First-principles data

According to DFT-r2SCAN, Zn₂SnS₂Se in P3m1 has a unit cell volume of 154.9 Å³ and a number of atoms in the cell of 6.
According to DFT-PBE, bcc Au has a volume of the conventional unit cell (2 atoms) of 35.89 Å³ and a volume per atom of 17.94 Å³.
At the DFT-PBEsol level, tetragonal zircon BiVO4 in I41/amd shows a unit cell volume of 342.0 Å³, a number of atoms in the cell of 24 and a volume per atom of 14.25 Å³.
At the r2SCAN+rVV10 level, BaAu₃In₃ in Pmmn shows a unit-cell volume of 332.4 Å³ and a number of formula units Z of 2.
At the DFT-PBEsol level, Ni₂Cu₂Al₃ in I4mm shows a unit cell volume (Z = 2) of 168.4 Å³ and a volume per atom of 12.03 Å³.
According to DFT-PBEsol, AgAlC₄P₂N₂ in Cmm2 has a unit cell volume (20 atoms) of 541.2 Å³ and a volume per atom of 27.06 Å³.
According to BEEF-vdW, MnCuIn2 in P4/mmm has a unit cell volume of 72.63 Å³ and a number of atoms in the cell of 4.
According to DFT-PBEsol, hexagonal Ni₃Sn has a cell volume V of 99.37 Å³ and a number of atoms in the cell of 8.
According to r2SCAN+rVV10, KBiMgBr₆ in P312 has a conventional cell volume of 305.5 Å³, a number of formula units Z of 1 and a volume per atom of 33.94 Å³.
According to DFT-HSE06, HgBe₃S₃Se in Pmm2 has a unit cell volume (Z = 1) of 139.6 Å³ and a volume per atom of 17.45 Å³.
At the DFT-PBEsol level, TiWO5 in Pmc21 shows a unit-cell volume (14 atoms) of 223.5 Å³.
According to PET-OMat-S (machine-learned potential), zinc-blende SnC in F-43m has a unit cell volume (8 atoms) of 131.3 Å³.
According to DFT-r2SCAN, YZr₂Cu₄Ge₄ in Immm has a conventional cell volume (Z = 2) of 358.2 Å³.
According to DFT-PBEsol, CoIr₇Ge₈ in R3 has a unit cell volume (hexagonal axes) of 679.0 Å³ and a number of formula units Z of 3.
At the PET-OMAD-S (machine-learned potential) level, LiNa2CuSe2 in P-6m2 shows a cell volume V (6 atoms) of 118.3 Å³.
According to optB88-vdW, Heusler Mn₂VAl has a unit cell volume (16 atoms) of 194.6 Å³ and a volume per atom of 12.16 Å³.
At the DFT-r2SCAN level, KSiBO₄ in R3 shows a unit cell volume (hexagonal axes, Z = 3) of 255.4 Å³.
At the DFT-PBEsol level, Pb2Sn2CdS5 in R3m shows a unit cell volume (hexagonal axes, Z = 3) of 710.1 Å³ and a volume per atom of 23.67 Å³.
According to PET-OMAD-S (machine-learned potential), MgPbSe₂ in R-3m has a unit cell volume (hexagonal axes, Z = 3) of 291.2 Å³.
At the DFT-r2SCAN level, Sc₃AgN in Pm-3m shows a unit cell volume of 86.45 Å³ and a number of formula units Z of 1.
According to SevenNet-0 (machine-learned potential), ordered SrTe₀.₈Se₀.₂ in C2/m has a unit cell volume of 733.8 Å³ and a number of atoms in the cell of 20.
At the DFT-r2SCAN level, Ti₂GeO₆ in C222 shows a volume of the unit cell (18 atoms) of 341.7 Å³.
At the RPBE level, antifluorite Li₂Se shows a conventional cell volume (12 atoms) of 225.7 Å³.
According to SevenNet-l3i5 (machine-learned potential), BaFe₂Se₄ in I4/m (remark: not the ground state) has a unit-cell volume (14 atoms) of 338.1 Å³.